Calculated properties

Calculations on Sc2MnIr3 [P-3m1] with PET-OMat-S (machine-learned potential) yield an elastic modulus C44 of 70.68 GPa, a Poisson's ratio νH in the Hill approximation of 0.296, a longitudinal wave speed cL in a polycrystal of 4.662 km/s, a polycrystalline transverse sound velocity of 2.510 km/s and a Debye temperature from elastic constants of 331.7 K.
With SevenNet-0 (machine-learned potential), we obtain for HgPb2SSe2 [P3m1, no. 156] an elastic modulus C44 of 1.96 GPa, a Poisson's ratio νH in the Hill approximation of 0.435, a longitudinal wave speed cL in a polycrystal of 2.269 km/s, a polycrystalline transverse sound velocity of 0.771 km/s and a Debye temperature from elastic constants of 79.53 K.
Calculations on ScTa3Zr2 [P-62m, no. 189] with SevenNet-l3i5 (machine-learned potential) yield an elastic modulus C44 of 26.36 GPa, a Poisson's ratio νH in the Hill approximation of 0.418, a longitudinal wave speed cL in a polycrystal of 4.051 km/s, a polycrystalline transverse sound velocity of 1.517 km/s and a Debye temperature from elastic constants of 186.5 K.
With PET-MAD-S 1.6 (machine-learned potential), we obtain for AuBaLa2 [P4mm, no. 99] an elastic modulus C44 of 13.58 GPa, a Poisson's ratio νH in the Hill approximation of 0.297, a longitudinal wave speed cL in a polycrystal of 2.541 km/s, a polycrystalline transverse sound velocity of 1.365 km/s and a Debye temperature from elastic constants of 137.8 K.
With SevenNet-0 (machine-learned potential), we obtain for Br4Cl2Cs2Ir [I4/mmm, no. 139] an elastic modulus C44 of 3.25 GPa, a Poisson's ratio νH in the Hill approximation of 0.364, a longitudinal wave speed cL in a polycrystal of 1.776 km/s, a polycrystalline transverse sound velocity of 0.822 km/s and a Debye temperature from elastic constants of 83.63 K.
With PET-OMat-S (machine-learned potential), we obtain for ZnIn2SnSb4 [I-42m] an elastic modulus C44 of 25.05 GPa, a Poisson's ratio νH in the Hill approximation of 0.295, a longitudinal wave speed cL in a polycrystal of 3.347 km/s, a polycrystalline transverse sound velocity of 1.803 km/s and a Debye temperature from elastic constants of 183.8 K.
With MACE-MPA-0 (machine-learned potential), we obtain for Al3Fe2Hf3Rh [P-62m, no. 189] an elastic modulus C44 of 90.17 GPa, a Poisson's ratio νH in the Hill approximation of 0.317, a longitudinal wave speed cL in a polycrystal of 4.589 km/s, a polycrystalline transverse sound velocity of 2.376 km/s and a Debye temperature from elastic constants of 314.2 K.
Calculations on V6WCr [P4/mmm] with SevenNet-l3i5 (machine-learned potential) yield an elastic modulus C44 of 35.90 GPa, a Poisson's ratio νH in the Hill approximation of 0.410, a longitudinal wave speed cL in a polycrystal of 5.532 km/s, a polycrystalline transverse sound velocity of 2.160 km/s and a Debye temperature from elastic constants of 306.2 K.
Calculations on PtPd2Al [I4/mcm] with MACE-MPA-0 (machine-learned potential) yield an elastic modulus C44 of 69.34 GPa, a Poisson's ratio νH in the Hill approximation of 0.353, a longitudinal wave speed cL in a polycrystal of 4.423 km/s, a polycrystalline transverse sound velocity of 2.108 km/s and a Debye temperature from elastic constants of 285.8 K.
Calculations on pyrite-type platinum diphosphide with PBEsol yield an elastic modulus C44 of 99.32 GPa, a Poisson's ratio νH in the Hill approximation of 0.238, a longitudinal wave speed cL in a polycrystal of 6.268 km/s, a polycrystalline transverse sound velocity of 3.675 km/s and a Debye temperature from elastic constants of 487.8 K.
With PET-OMAD-S (machine-learned potential), we obtain for Mo4Nb5W [P4/mmm, no. 123] an elastic modulus C44 of 44.81 GPa, a Poisson's ratio νH in the Hill approximation of 0.370, a longitudinal wave speed cL in a polycrystal of 5.187 km/s, a polycrystalline transverse sound velocity of 2.357 km/s and a Debye temperature from elastic constants of 311.7 K.
With GFN1-xTB (tight binding), we obtain for Ru6Pt [P-3m1] an elastic modulus C44 of 31.83 GPa and a Poisson's ratio νH in the Hill approximation of 0.333.
With SevenNet-0 (machine-learned potential), we obtain for PbSi5Sn2 [P-42m, no. 111] an elastic modulus C44 of 19.31 GPa, a Poisson's ratio νH in the Hill approximation of 0.365, a longitudinal wave speed cL in a polycrystal of 4.167 km/s, a polycrystalline transverse sound velocity of 1.918 km/s and a Debye temperature from elastic constants of 215.8 K.
Calculations on BaCoP2V [I-4m2, no. 119] with MACE-MPA-0 (machine-learned potential) yield an elastic modulus C44 of 44.71 GPa, a Poisson's ratio νH in the Hill approximation of 0.273, a longitudinal wave speed cL in a polycrystal of 4.998 km/s, a polycrystalline transverse sound velocity of 2.794 km/s and a Debye temperature from elastic constants of 344.4 K.
Calculations on Ag2GaBSe4 [I-4] with r2SCAN yield an elastic modulus C44 of 9.96 GPa, a Poisson's ratio νH in the Hill approximation of 0.397, a longitudinal wave speed cL in a polycrystal of 3.865 km/s, a polycrystalline transverse sound velocity of 1.599 km/s and a Debye temperature from elastic constants of 192.3 K.
With SevenNet-l3i5 (machine-learned potential), we obtain for NiRu2 [P-3m1, no. 164] an elastic modulus C44 of 75.03 GPa, a Poisson's ratio νH in the Hill approximation of 0.317, a longitudinal wave speed cL in a polycrystal of 5.562 km/s, a polycrystalline transverse sound velocity of 2.880 km/s and a Debye temperature from elastic constants of 403.9 K.
With PET-OMat-S (machine-learned potential), we obtain for AlPdSr2 [R3m, no. 160] an elastic modulus C44 of 8.08 GPa, a Poisson's ratio νH in the Hill approximation of 0.381, a longitudinal wave speed cL in a polycrystal of 3.673 km/s, a polycrystalline transverse sound velocity of 1.612 km/s and a Debye temperature from elastic constants of 165.9 K.
Calculations on AsRbSn [P3m1, no. 156] with PET-OMat-S+D3(BJ) (machine-learned potential) yield an elastic modulus C44 of 15.54 GPa, a Poisson's ratio νH in the Hill approximation of 0.262, a longitudinal wave speed cL in a polycrystal of 3.177 km/s, a polycrystalline transverse sound velocity of 1.803 km/s and a Debye temperature from elastic constants of 185.6 K.
Calculations on Ba2H6Ru [Fm-3m, no. 225] with PBEsol yield an elastic modulus C44 of 17.18 GPa, a Poisson's ratio νH in the Hill approximation of 0.297, a longitudinal wave speed cL in a polycrystal of 3.797 km/s, a polycrystalline transverse sound velocity of 2.039 km/s and a Debye temperature from elastic constants of 282.3 K.
Calculations on Mn2SeTe [P3m1, no. 156] with r2SCAN (remark: not the ground state) yield an elastic modulus C44 of 11.77 GPa, a maximum local spin moment of 4.599 μ_B, a Poisson's ratio νH in the Hill approximation of 0.371, a longitudinal wave speed cL in a polycrystal of 3.806 km/s, a polycrystalline transverse sound velocity of 1.721 km/s and a Debye temperature from elastic constants of 187.9 K.
With PET-OMat-S (machine-learned potential), we obtain for Sc3Ag2Hg [P4/mmm] an elastic modulus C44 of 42.69 GPa, a Poisson's ratio νH in the Hill approximation of 0.327, a longitudinal wave speed cL in a polycrystal of 3.999 km/s, a polycrystalline transverse sound velocity of 2.028 km/s and a Debye temperature from elastic constants of 245.8 K.
Calculations on CGeSi10 [P3m1, no. 156] with PBEsol yield an elastic modulus C44 of 55.73 GPa, a Poisson's ratio νH in the Hill approximation of 0.251, an empirically estimated Vickers hardness of 8.675 GPa, a longitudinal wave speed cL in a polycrystal of 7.974 km/s, a polycrystalline transverse sound velocity of 4.598 km/s and a Debye temperature from elastic constants of 573.5 K.
Calculations on S2SeSn7Te4 [R3m, no. 160] with PET-MAD-S 1.6 (machine-learned potential) yield an elastic modulus C44 of 16.20 GPa, a Poisson's ratio νH in the Hill approximation of 0.306, a longitudinal wave speed cL in a polycrystal of 2.759 km/s, a polycrystalline transverse sound velocity of 1.459 km/s and a Debye temperature from elastic constants of 156.5 K.
With PET-OMAD-S (machine-learned potential), we obtain for Mg2CdZn2Te5 [I-4m2] an elastic modulus C44 of 20.37 GPa, a Poisson's ratio νH in the Hill approximation of 0.328, a longitudinal wave speed cL in a polycrystal of 3.513 km/s, a polycrystalline transverse sound velocity of 1.778 km/s and a Debye temperature from elastic constants of 188.3 K.
Calculations on scandium oxysulfide [P-3m1, no. 164] with PET-OMAD-S (machine-learned potential) yield an elastic modulus C44 of 92.03 GPa, a Poisson's ratio νH in the Hill approximation of 0.277, a longitudinal wave speed cL in a polycrystal of 7.942 km/s, a polycrystalline transverse sound velocity of 4.414 km/s and a Debye temperature from elastic constants of 618.8 K.
With MACE-MPA-0 (machine-learned potential), we obtain for LaNi3Si [P4mm, no. 99] an elastic modulus C44 of 30.13 GPa, a Poisson's ratio νH in the Hill approximation of 0.370, a longitudinal wave speed cL in a polycrystal of 4.436 km/s, a polycrystalline transverse sound velocity of 2.016 km/s and a Debye temperature from elastic constants of 268.5 K.
With GFN1-xTB (tight binding), we obtain for Nb7V [P4/mmm, no. 123] an elastic modulus C44 of 58.78 GPa, a Poisson's ratio νH in the Hill approximation of 0.347, a longitudinal wave speed cL in a polycrystal of 4.681 km/s, a polycrystalline transverse sound velocity of 2.265 km/s and a Debye temperature from elastic constants of 291.2 K.
With MACE-MPA-0 (machine-learned potential), we obtain for GeTiV [I4/mmm, no. 139] an elastic modulus C44 of 78.08 GPa and a Poisson's ratio νH in the Hill approximation of 0.283.
With PET-OMat-S (machine-learned potential), we obtain for MgZrRh [P4/nmm] an elastic modulus C44 of 65.25 GPa, a Poisson's ratio νH in the Hill approximation of 0.247, a longitudinal wave speed cL in a polycrystal of 4.781 km/s, a polycrystalline transverse sound velocity of 2.772 km/s and a Debye temperature from elastic constants of 346.9 K.
Calculations on Ti4W [I4/m, no. 87] with EAM (force field) yield an elastic modulus C44 of 88.38 GPa, a Poisson's ratio νH in the Hill approximation of 0.342, a longitudinal wave speed cL in a polycrystal of 5.493 km/s, a polycrystalline transverse sound velocity of 2.693 km/s and a Debye temperature from elastic constants of 348.1 K.
Calculations on HgZnSn2As4 [I-4] with PET-OMAD-S (machine-learned potential) yield an elastic modulus C44 of 33.55 GPa, a Poisson's ratio νH in the Hill approximation of 0.306, a longitudinal wave speed cL in a polycrystal of 3.761 km/s, a polycrystalline transverse sound velocity of 1.989 km/s and a Debye temperature from elastic constants of 222.0 K.
With PET-MAD-S 1.6 (machine-learned potential), we obtain for AlAsN2Zr4 [P-6m2, no. 187] an elastic modulus C44 of 128.8 GPa, a Poisson's ratio νH in the Hill approximation of 0.220, a longitudinal wave speed cL in a polycrystal of 6.586 km/s, a polycrystalline transverse sound velocity of 3.946 km/s and a Debye temperature from elastic constants of 514.1 K.